1. ordered Cs0.75Na0.25Te (space group Immm): DFT-HSE06 calculated min. direct gap 1.47 eV, calculated electronic band gap E_g with SOC included 0.83 eV
2. Sb2STe2 (space group P2/m): r2SCAN+rVV10 calculated direct gap E_g,dir 0.365 eV
3. GaRhFeV (space group F-43m): DFT-r2SCAN plasma frequency 2.39 eV, square root of the mean-square Fermi velocity 2.85 ×10⁵ m/s, resistivity–mean free path product (ρλ) 26.8 ×10⁻¹⁶ Ω m²
4. Sc2Co2Zn (space group C2/c): DFT-r2SCAN C11 154 GPa, C12 72.3 GPa, C13 80.8 GPa, C22 140 GPa, C23 80.2 GPa, C33 154 GPa
5. Mn2Se3 (space group P-3m1): r2SCAN+rVV10 calculated band gap 0.00 eV
6. full-Heusler AuBa2Sb: vdW-DF3-opt1 E_f -1.01 eV/atom
7. Ga2Ni5Ti (space group I4/mmm): DFT-r2SCAN Ti 3d PDOS per atom integrated over occupied states 2.9, occupied Ti 3d band centre relative to E_F -2.75 eV, Ni 3d PDOS per atom integrated over occupied states 8.9, occupied Ni 3d band centre relative to E_F -2.24 eV, Ga 4s PDOS per atom integrated over occupied states 1.1, occupied Ga 4s band centre relative to E_F -7.93 eV
8. Sn2Zn3PtNi (space group P63/mmc): DFT-r2SCAN shear modulus 47.1 GPa, elastic modulus 125 GPa, Poisson's ratio 0.32, crystal density 9.57 g cm⁻³, B 118 GPa, A_U 0.25